According to r2SCAN+rVV10 with HSE06 band edges, interstitial Te in MgCdTe2 (space group Pmn21) (in the growth that favours it most) (remark: further charges may be stable) has a defect formation energy E^f for a mid-gap Fermi level of 1.40 eV. According to r2SCAN with HSE06 band edges, F at the Se position in sulvanite-type copper vanadium selenide (defect formation energy minimized over growth conditions) has a defect formation energy E^f for a mid-gap Fermi level of 1.87 eV. At the r2SCAN with HSE06 band edges level, H at an interstitial site in yavapaiite-type BaGe(PO₄)₂ (space group C2/m, monoclinic) (defect formation energy minimized over growth conditions) shows a defect formation energy E^f for a mid-gap Fermi level of 1.26 eV. At the r2SCAN with HSE06 band edges level, a Bi-on-Se antisite defect in rhombohedral silver bismuth diselenide (defect formation energy minimized over growth conditions) shows a defect formation energy E^f for a mid-gap Fermi level of 1.56 eV. At the r2SCAN+rVV10 with HSE06 band edges level, La at the Hg position in rhombohedral HgInAsSe (space group R3m, rhombohedral) (defect formation energy minimized over growth conditions) shows a defect formation energy E^f for a mid-gap Fermi level of 1.35 eV. According to r2SCAN+rVV10 with HSE06 band edges, Ni at the Sc position in rhombohedral ScInSe₂ (space group R3m, rhombohedral) (defect formation energy minimized over growth conditions) (remark: further charges may be stable) has a defect formation energy E^f for a mid-gap Fermi level of 1.62 eV. At the r2SCAN with HSE06 band edges level, N at the O position in orthorhombic GaAlO₃ (space group Pna2₁, orthorhombic) (4a (0.02, 0.68, 0.06), allowed μ_i giving the lowest defect ΔH_f) shows a defect formation energy E^f for a mid-gap Fermi level of 2.42 eV. According to r2SCAN with HSE06 band edges, C at the N position in monoclinic InGa₃N₄ (space group Cm, monoclinic) (Wyckoff position 2a at (0.69, 0, 0.69), chemical potentials set by the host's decomposition phases) (remark: further charges may be stable) has a defect formation energy E^f for a mid-gap Fermi level of 2.91 eV. According to r2SCAN with HSE06 band edges, a Sr vacancy in orthorhombic SrCaSn (space group Pnma, orthorhombic) (defect formation energy minimized over growth conditions) has a defect formation energy E^f for a mid-gap Fermi level of 1.53 eV. According to r2SCAN with HSE06 band edges, interstitial F in GaAlF6 (space group R-3) (in the growth that favours it most) has a defect formation energy E^f for a mid-gap Fermi level of 2.41 eV. According to r2SCAN with HSE06 band edges, Al vacancy in YAl7N8 (space group Cm) (site 4b at 0.35 0.25 0.18, in the growth that favours it most) (remark: further charges may be stable) has a defect formation energy E^f for a mid-gap Fermi level of 5.24 eV. According to r2SCAN with HSE06 band edges, Co at the Mo position in tetragonal yttrium molybdate (space group P4̄2₁m, tetragonal) (crystallographic site 4e at (0.21, 0.71, 0.64), synthesis conditions most favoring the defect) has a defect formation energy E^f for a mid-gap Fermi level of 4.39 eV. According to r2SCAN with HSE06 band edges, a Ge-on-Cu antisite defect in monoclinic copper germanium sulphide (4a (0.0, 0.25, 0.5), allowed μ_i giving the lowest defect ΔH_f) (remark: further charges may be stable) has a defect formation energy E^f for a mid-gap Fermi level of 1.76 eV. According to r2SCAN with HSE06 band edges, Li at the Be position in tetragonal Ag₂BeSiS₄ (space group I4̄, tetragonal) (defect formation energy minimized over growth conditions) has a defect formation energy E^f for a mid-gap Fermi level of -0.30 eV. According to r2SCAN+rVV10 with HSE06 band edges, As at the Se position in orthorhombic AuAlSe₂ (space group Ibam, orthorhombic) (defect formation energy minimized over growth conditions) has a defect formation energy E^f for a mid-gap Fermi level of 0.88 eV. According to r2SCAN with HSE06 band edges, P on Cr's site in RbGaCr2O8 (space group C2/m) (in equilibrium with the phases into which the crystal would decompose) has a defect formation energy E^f for a mid-gap Fermi level of 1.15 eV.